Calculated properties

r2SCAN meta-GGA gives orthorhombic Sn3Au3K (Pmmn, #59) a shear modulus of 20.8 GPa, an elastic modulus of 56.1 GPa, a Poisson's ratio ν of 0.34, a ρ of 9.61 g cm⁻³, a modulus of hydrostatic compression of 59.2 GPa and a universal anisotropy index A^U of 0.54.
r2SCAN meta-GGA predicts that cubic Cu4RhTa (F-43m, #216) has a shear modulus of 89.2 GPa, an elastic modulus of 235 GPa, a Poisson's ratio ν of 0.32, a ρ of 11.8 g cm⁻³, a modulus of hydrostatic compression of 216 GPa and a universal anisotropy index A^U of 0.08.
r2SCAN meta-GGA gives antifluorite Mg2C a shear modulus of 88.7 GPa, an elastic modulus of 205 GPa, a Poisson's ratio ν of 0.15, a ρ of 2.53 g cm⁻³, a modulus of hydrostatic compression of 98.5 GPa and a universal anisotropy index A^U of 1.1. Experiment gives Mg2C (Fm-3m) a density of 2.503 g/cm³ (cubic) and a bulk modulus of 87 GPa (cubic).
r2SCAN meta-GGA gives orthorhombic Cu6Mg6Ca (Immm, #71) a shear modulus of 31.5 GPa, an elastic modulus of 82.2 GPa, a Poisson's ratio ν of 0.30, a ρ of 4.34 g cm⁻³, a modulus of hydrostatic compression of 69.3 GPa and a universal anisotropy index A^U of 1.2.
r2SCAN+rVV10 gives orthorhombic HgIBr (Cmc2_1, #36) a shear modulus of 5.5 GPa, an elastic modulus of 14.3 GPa, a Poisson's ratio ν of 0.29, a ρ of 6.32 g cm⁻³, a modulus of hydrostatic compression of 11.0 GPa and a universal anisotropy index A^U of 1.7.
r2SCAN meta-GGA predicts that trigonal Ni2HfLaSi2 (P-3m1, #164) has a shear modulus of 70.5 GPa, an elastic modulus of 178 GPa, a Poisson's ratio ν of 0.26, a ρ of 7.73 g cm⁻³, a modulus of hydrostatic compression of 123 GPa and a universal anisotropy index A^U of 0.34.
r2SCAN meta-GGA gives monoclinic Cu3AsSeS3 (Cm, #8) a shear modulus of 33.1 GPa, an elastic modulus of 86.9 GPa, a Poisson's ratio ν of 0.31, a ρ of 4.84 g cm⁻³, a modulus of hydrostatic compression of 77.6 GPa and a universal anisotropy index A^U of 0.81.
r2SCAN meta-GGA gives tetragonal SnMoTi2 (P4/mmm, #123) a shear modulus of 62.8 GPa, an elastic modulus of 165 GPa, a Poisson's ratio ν of 0.32, a ρ of 7.47 g cm⁻³, a modulus of hydrostatic compression of 149 GPa and a universal anisotropy index A^U of 0.13.
r2SCAN+rVV10 gives triclinic C11H10ClNO2S (P-1, #2) a shear modulus of 5.2 GPa, an elastic modulus of 13.5 GPa, a Poisson's ratio ν of 0.30, a ρ of 1.53 g cm⁻³, a modulus of hydrostatic compression of 10.4 GPa and a universal anisotropy index A^U of 3.4.
r2SCAN meta-GGA predicts that trigonal Ti3O (P312, #149) has a shear modulus of 75 GPa and an elastic modulus of 197 GPa.
r2SCAN+U gives rhombohedral Ni2ZnSbO6 (R3, #146) a shear modulus of 67.6 GPa, an elastic modulus of 180 GPa, a Poisson's ratio ν of 0.33, a ρ of 6.40 g cm⁻³, a modulus of hydrostatic compression of 179 GPa and a universal anisotropy index A^U of 0.42.
r2SCAN meta-GGA predicts that Ba2SrAg2 (P4/mbm) has a shear modulus of 10.0 GPa, an elastic modulus of 25.8 GPa, a Poisson's ratio ν of 0.29, a ρ of 4.98 g cm⁻³, a modulus of hydrostatic compression of 20.7 GPa and a universal anisotropy index A^U of 0.47.
r2SCAN meta-GGA gives trigonal SnTi3CN (P-3m1, #164) a shear modulus of 108 GPa, an elastic modulus of 268 GPa, a Poisson's ratio ν of 0.24, a ρ of 6.16 g cm⁻³, a modulus of hydrostatic compression of 174 GPa and a universal anisotropy index A^U of 0.12.
r2SCAN meta-GGA predicts that NbNi4Al3 (R-3m) has a shear modulus of 65.5 GPa, an elastic modulus of 176 GPa, a Poisson's ratio ν of 0.34, a ρ of 6.77 g cm⁻³, a modulus of hydrostatic compression of 184 GPa and a universal anisotropy index A^U of 1.6.
DFT (PBEsol) gives orthorhombic Ga3CuNd2 (Imm2, #44) a shear modulus of 37 GPa and an elastic modulus of 97 GPa.
r2SCAN meta-GGA gives cubic VSc6MgN8 (Fm-3m, #225) a shear modulus of 166 GPa and an elastic modulus of 394 GPa.
r2SCAN meta-GGA predicts that monoclinic Ba3P14 (P2_1/c, #14) has a shear modulus of 13.2 GPa, an elastic modulus of 33.3 GPa, a Poisson's ratio ν of 0.26, a ρ of 3.18 g cm⁻³, a modulus of hydrostatic compression of 22.3 GPa and a universal anisotropy index A^U of 0.59.
r2SCAN+U gives triclinic MgFe3P3O12 (P1, #1) a shear modulus of 16.5 GPa, an elastic modulus of 39.8 GPa, a Poisson's ratio ν of 0.20, a ρ of 3.04 g cm⁻³, a modulus of hydrostatic compression of 12.9 GPa and a universal anisotropy index A^U of 5.3.
DFT (PBEsol) gives rhombohedral ZrB (R-3m, #166) a shear modulus of 92 GPa and an elastic modulus of 231 GPa.
r2SCAN meta-GGA predicts that hexagonal ZnNi6Mn (P-6m2, #187) has a shear modulus of 78.2 GPa, an elastic modulus of 206 GPa, a Poisson's ratio ν of 0.31, a ρ of 8.80 g cm⁻³, a modulus of hydrostatic compression of 185 GPa and a universal anisotropy index A^U of 0.31.
r2SCAN meta-GGA predicts that orthorhombic ScCuBi2S5 (Cmc2_1, #36) has a shear modulus of 20.8 GPa, an elastic modulus of 49.4 GPa, a Poisson's ratio ν of 0.19, a ρ of 5.52 g cm⁻³, a modulus of hydrostatic compression of 21.2 GPa and a universal anisotropy index A^U of 1.8.
r2SCAN meta-GGA predicts that rhombohedral Sc2Na3Se3 (R-3m, #166) has a shear modulus of 12 GPa and an elastic modulus of 30 GPa.
r2SCAN meta-GGA predicts that monoclinic AuPd2Y8 (C2/m, #12) has a shear modulus of 18.8 GPa, an elastic modulus of 50.8 GPa, a Poisson's ratio ν of 0.35, a ρ of 6.24 g cm⁻³, a modulus of hydrostatic compression of 56.0 GPa and a universal anisotropy index A^U of 1.7.
r2SCAN meta-GGA predicts that orthorhombic IrGa2BiO8 (Cmmm, #65) has a shear modulus of 94.6 GPa, an elastic modulus of 245 GPa, a Poisson's ratio ν of 0.30, a ρ of 8.34 g cm⁻³, a modulus of hydrostatic compression of 196 GPa and a universal anisotropy index A^U of 1.9.
r2SCAN meta-GGA gives orthorhombic PtPdMg4La2 (Amm2, #38) a shear modulus of 27.1 GPa, an elastic modulus of 70.7 GPa, a Poisson's ratio ν of 0.30, a ρ of 5.95 g cm⁻³, a modulus of hydrostatic compression of 59.8 GPa and a universal anisotropy index A^U of 1.1.
r2SCAN meta-GGA gives LaBS3 (C2/m) a shear modulus of 19.5 GPa, an elastic modulus of 53.0 GPa, a Poisson's ratio ν of 0.36, a ρ of 4.15 g cm⁻³, a modulus of hydrostatic compression of 59.4 GPa and a universal anisotropy index A^U of 10.
r2SCAN meta-GGA predicts that tetragonal FeWNb2 (P4/mmm, #123) has a shear modulus of 62.9 GPa, an elastic modulus of 171 GPa, a Poisson's ratio ν of 0.36, a ρ of 11.1 g cm⁻³, a modulus of hydrostatic compression of 197 GPa and a universal anisotropy index A^U of 0.55.
r2SCAN+rVV10 gives monoclinic La4Sb2AsSe (P2/m, #10) a shear modulus of 37.5 GPa, an elastic modulus of 94.3 GPa, a Poisson's ratio ν of 0.26, a ρ of 6.24 g cm⁻³, a modulus of hydrostatic compression of 64.9 GPa and a universal anisotropy index A^U of 1.4.
r2SCAN meta-GGA gives orthorhombic SnScCuS3 (Cmc2_1, #36) a shear modulus of 31.5 GPa, an elastic modulus of 76.7 GPa, a Poisson's ratio ν of 0.22, a ρ of 4.39 g cm⁻³, a modulus of hydrostatic compression of 44.3 GPa and a universal anisotropy index A^U of 0.72.
r2SCAN+rVV10 predicts that triclinic C16H18CuN4O12 (P-1, #2) has a shear modulus of 12.3 GPa, an elastic modulus of 32.2 GPa, a Poisson's ratio ν of 0.30, a ρ of 1.95 g cm⁻³, a modulus of hydrostatic compression of 19.8 GPa and a universal anisotropy index A^U of 8.5.
r2SCAN meta-GGA predicts that triclinic LiSiSe2 (P-1, #2) has a shear modulus of 15 GPa and an elastic modulus of 36 GPa.
r2SCAN meta-GGA predicts that orthorhombic ZnCo3Mn (Cmcm, #63) has a shear modulus of 79.9 GPa, an elastic modulus of 206 GPa, a Poisson's ratio ν of 0.29, a ρ of 8.45 g cm⁻³, a modulus of hydrostatic compression of 160 GPa and a universal anisotropy index A^U of 2.9.